Simulation summary

[DFT (r2SCAN)] CoNiP (space group F4̄3m) (remark: metallic, and in good metals electrons carry most of the heat): ratio of bulk modulus to shear modulus = 2.01, v_l = 6.82 km s⁻¹, transverse elastic wave velocity v_t = 3.73 km s⁻¹, mean sound velocity v_m = 4.16 km s⁻¹, Debye temp. = 550 K, minimum lattice thermal conductivity κ_min = 1.6 W/(m K)
[r²SCAN+U] AcCoAsO₆ (space group C2): mean atomic volume = 12.6 A^3/atom
[DFT (r2SCAN)] LaAg₃P₂S₈ (space group C2/c): average QTAIM atomic volume of Ag = 20.4 Å³, average QTAIM atomic volume of La = 20.7 Å³, average QTAIM atomic volume of P = 10.2 Å³, average QTAIM atomic volume of S = 27.7 Å³
[DFT (r2SCAN)] CrZn₇ (space group Fm3̄m): K_0 = 91 GPa